DFT results

1. NaSbTe2 (space group R-3m), (10-17) surface: r2SCAN+rVV10 surface energy σ 0.4 J m-2